Rb2HfIrO6 (Fm-3m) was studied in r²SCAN, where its volume of the conventional unit cell equals 528.0 Å³ and its number of formula units Z equals 4.